| Formula | Functional | Remark | Result |
|---|---|---|---|
| ZnSe/MgS0.9375Se0.0625 on GaAs(001) | HSE06 + SOC | - | electron barrier from the first layer into the second 0.547 eV; hole barrier from the first layer into the second 1.483 eV; computed first layer's gap 2.318 eV; computed second layer's gap 4.348 eV |
| InAs/Al0.5625Ga0.4375As0.125Sb0.875 heterojunction, (001) orientation, at the in-plane lattice constant of InAs | HSE06 + SOC | - | electron barrier from the first layer into the second 1.32 eV; hole barrier from the first layer into the second -0.328 eV; computed first layer's gap 0.300 eV; computed second layer's gap 1.29 eV |
| In0.125Al0.875As0.4375P0.5625/GaAs on GaAs(001) | HSE06 + SOC | - | electron barrier from the first layer into the second 0.046 eV; hole barrier from the first layer into the second -0.702 eV; computed first layer's gap 1.961 eV; computed second layer's gap 1.304 eV |
| InxGa1−xAs (x = 0.875)/In0.8125Ga0.1875As0.75Sb0.25 heterojunction, (001) orientation, at the in-plane lattice constant of GaSb | HSE06 + SOC | - | electron barrier from the first layer into the second 0.088 eV; hole barrier from the first layer into the second -0.154 eV; computed first layer's gap 0.218 eV; computed second layer's gap 0.153 eV |
| AlP0.8125Sb0.1875/GaAs on GaAs(110) | HSE06 + SOC | - | electron barrier from the first layer into the second 0.149 eV; hole barrier from the first layer into the second -0.439 eV; computed first layer's gap 1.595 eV; computed second layer's gap 1.304 eV |
| ZnxCd1−xSe (x = 0.375)/Hg0.125Cd0.6875Mg0.1875S0.25Se0.625Te0.125 heterojunction, (001) orientation, at the in-plane lattice constant of InP | HSE06 + SOC | - | electron barrier from the first layer into the second -0.166 eV; hole barrier from the first layer into the second -0.0942 eV; computed first layer's gap 1.62 eV; computed second layer's gap 1.36 eV |
| Al0.875Ga0.125As0.9375Sb0.0625/AlxGa1−xAs (x = 0.6875) heterojunction, (110) orientation, at the in-plane lattice constant of GaAs | HSE06 + SOC | - | electron barrier from the first layer into the second 0.134 eV; hole barrier from the first layer into the second 0.057 eV; computed first layer's gap 1.759 eV; computed second layer's gap 1.950 eV |
| SrZrO3/KTaO3 heterojunction, (001) orientation, at the in-plane lattice constant of KNbO3 | a dielectric-dependent hybrid + SOC | this method failed a lab check: barrier for electrons | electron barrier from the first layer into the second -1.906 eV |
| In0.4375Al0.5625As0.0625P0.9375/AlxGa1−xAs (x = 0.4375) heterojunction, (001) orientation, at the in-plane lattice constant of GaAs | HSE06 + SOC | - | electron barrier from the first layer into the second 0.262 eV; hole barrier from the first layer into the second -0.494 eV; computed first layer's gap 2.147 eV; computed second layer's gap 1.916 eV |
| PbGeO3/NaTaO3 heterojunction, (001) orientation, at the in-plane lattice constant of PbGeO3 | a dielectric-dependent hybrid + SOC | this method failed a lab check: barrier for electrons | electron barrier from the first layer into the second 2.436 eV |
| Si0.4375Ge0.4375Sn0.125/Ge heterojunction, (001) orientation, at the in-plane lattice constant of Ge | HSE06 + SOC | - | electron barrier from the first layer into the second 0.090 eV; hole barrier from the first layer into the second -0.144 eV; computed first layer's gap 0.770 eV; computed second layer's gap 0.716 eV |
| MgS1−xSex (x = 0.625)/ZnxCd1−xSe (x = 0.3125) heterojunction, (001) orientation, at the in-plane lattice constant of InP | HSE06 + SOC | - | electron barrier from the first layer into the second -1.120 eV; hole barrier from the first layer into the second -1.009 eV; computed first layer's gap 3.686 eV; computed second layer's gap 1.556 eV |
| KTaxNb1−xO3 (x = 0.25)/BaTiO3 heterojunction, (001) orientation, at the in-plane lattice constant of KNbO3 | a dielectric-dependent hybrid + SOC | this method failed a lab check: barrier for electrons | electron barrier from the first layer into the second 0.356 eV |
| In0.5625Al0.4375As0.75Sb0.25/In0.375Ga0.625As0.5Sb0.5 heterojunction, (110) orientation, at the in-plane lattice constant of InAs | HSE06 + SOC | - | electron barrier from the first layer into the second -0.203 eV; hole barrier from the first layer into the second -0.344 eV; computed first layer's gap 0.801 eV; computed second layer's gap 0.254 eV |
| In0.25Ga0.75As0.6875Sb0.3125/In0.0625Al0.5625Ga0.375As0.4375Sb0.5625 heterojunction, (001) orientation, at the in-plane lattice constant of InP | HSE06 + SOC | - | electron barrier from the first layer into the second 0.755 eV; hole barrier from the first layer into the second 0.0909 eV; computed first layer's gap 0.550 eV; computed second layer's gap 1.40 eV |
| Si1−xGex (x = 0.96875)/GaAs heterojunction, (110) orientation, at the in-plane lattice constant of GaAs | HSE06 + SOC | this method failed a lab check: barrier for electrons | electron barrier from the first layer into the second 0.016 eV |